DFT results

When Ti6PdPt (Pm-3) is calculated with HSE06, the bulk modulus is 163 GPa.

We ran r2SCAN on ScHf3C2S2 (P3m1) and found that its states at Fermi level with spin-orbit coupling is 0.33 per eV per atom and its cohesive energy with spin-orbit coupling is 6.90 eV/atom.

When PdAsS (Pbcn) is calculated with r2SCAN+rVV10, the calculated band gap is 0.81 eV.

We ran r2SCAN on beta-MoB and found that its density is 8.60 g/cm³, its energy above competing phases is 12 meV/atom, its cohesive energy is 6.41 eV/atom and its states at Fermi level is 0.43 per eV per atom. Experiment gives it a density of 8.4 g/cm³ (β).